Q: What does r2SCAN+rVV10 give for Pm-3m Ca3BiN(100) with a P6/mmm yttrium disilicide (11-20) overlayer, coincidence cell 3 (remark: this method failed a lab check: work of separation)?
A: The work per unit area to separate the interface into two free surfaces is 1.26 J/m².

Task: estimate the r2SCAN+rVV10 result for Ba3NpS6 (space group R-3c).
Answer: net magnetic moment μ 0.00 μB/atom

Task: estimate the r²SCAN result for NbIr2Cu (space group I4/mmm).
Answer: DOS at EF with SOC 0.54 per eV per atom and cohesive energy with SOC 6.18 eV per atom

Task: estimate the r2SCAN+U result for CoRhF6 (space group P-1).
Answer: incompressibility 39 GPa

Task: estimate the r²SCAN result for AgReCl6 (space group R-3).
Answer: electric field gradient Vzz at Cl 14.8 ×10²¹ V/m², quadrupole asymmetry parameter for chlorine 0.39, magnitude of the Cl quadrupole coupling constant 29.2 MHz and max. NQR freq. (Cl) 15.0 MHz

Q: What does r²SCAN give for the (100) surface of Mg4Pt3Au (space group P4/mmm) (ending in Mg (out of 4 Mg) over PtAu (out of Pt3Au) and 4 Mg and, on the other side, ending in 2 Pt (out of Pt3Au) over 3 Mg (out of 4 Mg) and Pt3Au)?
A: The surface energy γ̄ (mean of top and bottom surfaces) is 1.65 J/m² and the mean direction-averaged surface stress (tensile positive) is 1.4 N/m.

Task: estimate the r²SCAN result for Y3PdZn8 (space group R3m).
Answer: ρ × λ (worst axis) 22.9 ×10⁻¹⁶ Ω m²

Q: What does r2SCAN+rVV10 give for PBr3 (space group Pnma)?
A: The distance between the nearest phosphorus and bromine atoms is 2.24 Å.

Q: What does r2SCAN+rVV10 give for Pu3SeBr7 (space group P3m1)?
A: The computed E_gap is 0.89 eV.

Task: estimate the r²SCAN result for Cu2ZnInS4 (space group I-42m).
Answer: reflectance at 450 nm 20 %, reflectance at 550 nm 13 %, reflectance at 633 nm 10 % and reflectance at 650 nm 11 %

Q: What does HSE06 + spin-orbit coupling give for Ag2CdSiSe2S2 (space group C2)?
A: The 900 K thermoelectric power (TEP) without doping is -693 uV/K.

Task: estimate the r2SCAN+rVV10 result for Ca2LaZn2Ge2 (space group R-3m).
Answer: mean Bader charge on calcium atoms 0.92 e, mean Bader charge on lanthanum atoms 1.44 e, mean Bader charge on zinc atoms -0.37 e and mean Bader charge on germanium atoms -1.27 e

Q: What does r2SCAN+U give for LiCu(SO4)F (space group C2/c)?
A: The E_hull is 4 meV per atom and the density is 3.53 g cm⁻³.

Q: What does r²SCAN give for Ba2InO3Cl (space group P4/nmm)?
A: The maximum polar-mode LO frequency ωLO is 615 cm⁻¹.

Q: What does r2SCAN+rVV10 give for SrTe2 (space group I4/mcm)?
A: The Te 5s orbital occupancy per atom is 1.9, the normalized first moment of the occupied Te 5s projected density of states about the VBM is -11.35 eV, the Te 5p orbital occupancy per atom is 4.7 and the normalized first moment of the occupied Te 5p projected density of states about the VBM is -2.86 eV.

Task: estimate the G0W0 with spin-orbit coupling result for Sn12PoS23 (space group R3).
Answer: computed E_gap 1.72 eV